r²SCAN+rVV10 run on Cs2KSn2Cl7 [I4/mmm, No. 139] finished: volume of the conventional unit cell = 836.9 Å³, number of formula units Z = 2
PBEsol run on Pt7Cu [Fm-3m, No. 225] finished: volume of the conventional unit cell (32 atoms) = 467.9 Å³
r2SCAN run on Y2InB2 [Cmmm, No. 65] finished: volume of the conventional unit cell (10 atoms) = 183.9 Å³
r²SCAN+D3(BJ) run on Mo3PtS7Te [Pm] finished: volume of the conventional unit cell = 237.5 Å³, number of atoms in the cell = 12
HSE06 run on Ba3Zn5In2O11 [F-43m, No. 216] finished: volume of the conventional unit cell = 2391 Å³, number of atoms in the cell = 168, volume per atom = 14.23 Å³
r²SCAN+rVV10 run on KAgSe [P4/nmm] finished: volume of the conventional unit cell = 152.3 Å³, number of atoms in the cell = 6, volume per atom = 25.38 Å³
vdW-DF-cx run on GeBiSbSe4 [I-4m2, No. 119] finished: volume of the conventional unit cell = 381.3 Å³, number of atoms in the cell = 14
r2SCAN run on BaAc2PtO5 [P4/mbm, No. 127] finished: volume of the conventional unit cell = 304.4 Å³, number of atoms in the cell = 18
r2SCAN run on LiHgBiF6 [P3, No. 143] finished: volume of the conventional unit cell (Z = 1) = 110.0 Å³
r2SCAN run on Ba4Ta2O9 [P63/m, No. 176] finished: volume of the conventional unit cell (Z = 2) = 531.6 Å³, volume per atom = 17.72 Å³
r²SCAN+SOC run on Ti3V3C2N4 [P3m1, No. 156] finished: volume of the conventional unit cell (12 atoms) = 110.3 Å³
r²SCAN-L run on Ni2AuCu [P4/mmm, No. 123] finished: volume of the conventional unit cell (Z = 1) = 51.04 Å³
r2SCAN run on TiCoSi [P-62m, No. 189] finished: volume of the conventional unit cell (9 atoms) = 115.4 Å³, volume per atom = 12.82 Å³
PBE run on wurtzite indium arsenide [P63mc, No. 186] finished: volume of the conventional unit cell (4 atoms) = 117.6 Å³
SevenNet-0 (machine-learned potential) run on cubic perovskite cesium cadmium fluoride finished: volume of the conventional unit cell = 95.32 Å³, number of formula units Z = 1
r2SCAN run on Pd3Pt3SiGe2 [Pm, No. 6] finished: volume of the conventional unit cell (9 atoms) = 135.5 Å³
r2SCAN run on Ni2Rh2AsP [P4mm, No. 99] finished: volume of the conventional unit cell = 74.82 Å³, number of formula units Z = 1, volume per atom = 12.47 Å³
PBE+D3(BJ) run on BaI2 (barium iodide) [P-3m1, No. 164] finished: volume of the conventional unit cell (Z = 1) = 150.8 Å³
r²SCAN+U run on V2SiB2O10 [C2] finished: volume of the conventional unit cell = 845.4 Å³, number of formula units Z = 4
SevenNet-l3i5 (machine-learned potential) run on Ca2ZrTiO6 [P4mm] (remark: doubtful: it relaxed to a cell whose proportions differ from the given one's by over 8%) finished: volume of the conventional unit cell = 138.9 Å³, number of formula units Z = 1, volume per atom = 13.89 Å³
r2SCAN run on Ag2BeSnTe4 [I-4] finished: volume of the conventional unit cell (Z = 2) = 485.1 Å³
PBEsol run on Co2Ni6Cu2H5 [P-3m1, No. 164] finished: volume of the conventional unit cell (15 atoms) = 116.1 Å³, volume per atom = 7.740 Å³
r2SCAN run on NbV2Sn [Ama2, No. 40] finished: volume of the conventional unit cell = 261.4 Å³, number of atoms in the cell = 16
r²SCAN+U run on CuAuCrO5 [Cmc21, No. 36] finished: volume of the conventional unit cell = 479.4 Å³, number of formula units Z = 4, volume per atom = 14.98 Å³